First-principles data

r2SCAN with HSE06 band edges gives a Si substitutional on B in Cu2AlBSe4 (space group I-4) a ZPL energy for hole capture by the -1 charge state of 1.41 eV, a dFC (hole capture, initial charge state -1) of 0.39 eV, a PL band maximum ħω_max for radiative capture of a VBM hole in charge state -1 of 1.02 eV and a photoluminescence linewidth at 300 K for recombination of a valence-band hole with the defect in charge state -1 of 0.34 eV.
r2SCAN with HSE06 band edges gives a vacant Si site in Ag2BeSiSe4 (space group I-4) a no-phonon line energy for electron trapping by the defect in charge state 0 of 1.30 eV and a Franck–Condon relaxation energy on electron trapping by the 0 charge state of 1.30 eV.
r2SCAN+rVV10 with HSE06 band edges gives Te vacancy in AgMg2GaTe4 (space group I-42m) a ZPL energy for hole capture by the +1 charge state of 1.09 eV, a dFC (hole capture, initial charge state +1) of 0.62 eV, a mean phonon energy of the q → q + 1 hole-capture transition with q = +1 of 13 meV, a lower-bound estimate of the Huang–Rhys parameter S for hole trapping in charge state +1 of 48.6, a classical activation barrier to radiationless hole capture at a centre of charge +1 of 0.09 eV and a PL band maximum ħω_max for radiative capture of a VBM hole in charge state +1 of 0.47 eV.
r2SCAN with HSE06 band edges gives an O self-interstitial in lithium orthoniobate (Li3NbO4) (space group P2/c) a ZPL energy for hole capture by the -2 charge state of 3.19 eV, a dFC (hole capture, initial charge state -2) of 1.71 eV, a mean phonon energy of the q → q + 1 hole-capture transition with q = -2 of 48 meV, a lower-bound estimate of the Huang–Rhys parameter S for hole trapping in charge state -2 of 35.5, a classical activation barrier to radiationless hole capture at a centre of charge -2 of 0.32 eV and a PL band maximum ħω_max for radiative capture of a VBM hole in charge state -2 of 1.48 eV.
r2SCAN with HSE06 band edges gives a vacant Se site in CuAlSeS (space group I212121) a ZPL energy for hole capture by the -1 charge state of 1.86 eV, a dFC (hole capture, initial charge state -1) of 0.29 eV, a mean phonon energy of the q → q + 1 hole-capture transition with q = -1 of 28 meV, a lower-bound estimate of the Huang–Rhys parameter S for hole trapping in charge state -1 of 10.5, a classical activation barrier to radiationless hole capture at a centre of charge -1 of 2.10 eV and a PL band maximum ħω_max for radiative capture of a VBM hole in charge state -1 of 1.57 eV.
r2SCAN+rVV10 with HSE06 band edges gives a vacant Ba site in Ba3TiS5 (space group I4/mcm) (Wyck. 8h, x/a = 0.16, y/b = 0.66, z/c = 0) (remark: further charges may be stable) a no-phonon line energy for electron trapping by the defect in charge state -1 of 1.44 eV, a Franck–Condon relaxation energy on electron trapping by the -1 charge state of 0.31 eV, a mean phonon energy of the q → q − 1 electron-capture transition with q = -1 of 21 meV, a Huang–Rhys factor S (lower bound, electron capture, q = -1) of 14.6, a classical barrier height Eb for radiationless electron capture at defect charge -1 of 1.04 eV and an emission peak energy for radiative electron capture in charge state -1 of 1.13 eV.
r2SCAN with HSE06 band edges predicts that a vacant In site in In3GaP4 (space group P-43m) (remark: further charges may be stable) has a ZPL energy for hole capture by the -3 charge state of 1.01 eV, a dFC (hole capture, initial charge state -3) of 0.09 eV, a PL band maximum ħω_max for radiative capture of a VBM hole in charge state -3 of 0.91 eV and a photoluminescence linewidth at 300 K for recombination of a valence-band hole with the defect in charge state -3 of 0.16 eV.
r2SCAN with HSE06 band edges gives a Mg substitutional on Al in SrAl2GeO6 (space group C2/c) a no-phonon line energy for electron trapping by the defect in charge state 0 of 4.54 eV, a Franck–Condon relaxation energy on electron trapping by the 0 charge state of 1.77 eV, a mean phonon energy of the q → q − 1 electron-capture transition with q = 0 of 53 meV, a Huang–Rhys factor S (lower bound, electron capture, q = 0) of 33.5, a classical barrier height Eb for radiationless electron capture at defect charge 0 of 1.09 eV and an emission peak energy for radiative electron capture in charge state 0 of 2.77 eV.
r2SCAN with HSE06 band edges predicts that a C substitutional on O in carlfriesite (CaTe3O8) (at (0.1, 0.24, 0.12), Wyckoff 8f) has a ZPL energy for hole capture by the -2 charge state of 2.23 eV, a dFC (hole capture, initial charge state -2) of 0.81 eV, a mean phonon energy of the q → q + 1 hole-capture transition with q = -2 of 49 meV, a lower-bound estimate of the Huang–Rhys parameter S for hole trapping in charge state -2 of 16.7, a classical activation barrier to radiationless hole capture at a centre of charge -2 of 0.62 eV and a PL band maximum ħω_max for radiative capture of a VBM hole in charge state -2 of 1.42 eV.
r2SCAN with HSE06 band edges predicts that a N substitutional on O in BaAgP3O9 (space group P212121) (site 4a: 0.08 0.4 0.77) (remark: further charges may be stable) has a no-phonon line energy for electron trapping by the defect in charge state 0 of 3.07 eV, a Franck–Condon relaxation energy on electron trapping by the 0 charge state of 1.33 eV, a mean phonon energy of the q → q − 1 electron-capture transition with q = 0 of 68 meV, a classical barrier height Eb for radiationless electron capture at defect charge 0 of 0.57 eV, an emission peak energy for radiative electron capture in charge state 0 of 1.74 eV and a FWHM at 300 K of the luminescence from electron capture by a centre of charge 0 of 0.76 eV.
r2SCAN with HSE06 band edges predicts that a N substitutional on O in Sr2Al2O5 (space group Ima2) (multiplicity 8, Wyckoff letter c, fractional position 0.14, 0.05, 0.49) has a no-phonon line energy for electron trapping by the defect in charge state 0 of 2.60 eV, a Franck–Condon relaxation energy on electron trapping by the 0 charge state of 1.29 eV, a mean phonon energy of the q → q − 1 electron-capture transition with q = 0 of 61 meV, a Huang–Rhys factor S (lower bound, electron capture, q = 0) of 21.1, a classical barrier height Eb for radiationless electron capture at defect charge 0 of 0.33 eV and an emission peak energy for radiative electron capture in charge state 0 of 1.31 eV.
r2SCAN with HSE06 band edges predicts that a B substitutional on O in monoclinic zirconium dioxide (on the 4e position, fractional coordinates 0.43, 0.17, 0.66) (remark: further charges may be stable) has a ZPL energy for hole capture by the +1 charge state of 3.48 eV, a dFC (hole capture, initial charge state +1) of 0.82 eV, a mean phonon energy of the q → q + 1 hole-capture transition with q = +1 of 68 meV, a lower-bound estimate of the Huang–Rhys parameter S for hole trapping in charge state +1 of 12.0, a classical activation barrier to radiationless hole capture at a centre of charge +1 of 2.15 eV and a PL band maximum ħω_max for radiative capture of a VBM hole in charge state +1 of 2.66 eV.
r2SCAN with HSE06 band edges predicts that an O self-interstitial in majindeite (Mg2Mo3O8) (remark: further charges may be stable) has a ZPL energy for hole capture by the -1 charge state of 1.18 eV, a dFC (hole capture, initial charge state -1) of 0.48 eV, a mean phonon energy of the q → q + 1 hole-capture transition with q = -1 of 59 meV, a lower-bound estimate of the Huang–Rhys parameter S for hole trapping in charge state -1 of 8.1, a classical activation barrier to radiationless hole capture at a centre of charge -1 of 0.26 eV and a PL band maximum ħω_max for radiative capture of a VBM hole in charge state -1 of 0.70 eV.
r2SCAN with HSE06 band edges predicts that a vacant O site in AgC3O5N5 (space group P21/c) (on the 4e position, fractional coordinates 0.1, 0.66, 0.47) (remark: Its formation energy is below zero at every Fermi level, so either the crystal takes up this defect in bulk, or a competing phase that would limit it isn't listed) has a no-phonon line energy for electron trapping by the defect in charge state +1 of 1.96 eV, a Franck–Condon relaxation energy on electron trapping by the +1 charge state of 0.38 eV, a mean phonon energy of the q → q − 1 electron-capture transition with q = +1 of 79 meV, a classical barrier height Eb for radiationless electron capture at defect charge +1 of 1.64 eV, an emission peak energy for radiative electron capture in charge state +1 of 1.58 eV and a FWHM at 300 K of the luminescence from electron capture by a centre of charge +1 of 0.43 eV.
r2SCAN+rVV10 with HSE06 band edges predicts that Te on the Cd site in Cd8Te7Se (space group F-43m) (on the 16e position, fractional coordinates 0.62, 0.62, 0.62) (remark: further charges may be stable) has a no-phonon line energy for electron trapping by the defect in charge state +1 of 1.12 eV, a Franck–Condon relaxation energy on electron trapping by the +1 charge state of 0.46 eV, a mean phonon energy of the q → q − 1 electron-capture transition with q = +1 of 12 meV, a classical barrier height Eb for radiationless electron capture at defect charge +1 of 0.23 eV, an emission peak energy for radiative electron capture in charge state +1 of 0.66 eV and a FWHM at 300 K of the luminescence from electron capture by a centre of charge +1 of 0.37 eV.
r2SCAN with HSE06 band edges predicts that Li on the Ca site in Li4Ca(BO3)2 (space group Pnnm) (remark: further charges may be stable) has a no-phonon line energy for electron trapping by the defect in charge state 0 of 4.83 eV, a Franck–Condon relaxation energy on electron trapping by the 0 charge state of 1.51 eV, a mean phonon energy of the q → q − 1 electron-capture transition with q = 0 of 92 meV, a Huang–Rhys factor S (lower bound, electron capture, q = 0) of 16.4, a classical barrier height Eb for radiationless electron capture at defect charge 0 of 1.82 eV and an emission peak energy for radiative electron capture in charge state 0 of 3.31 eV.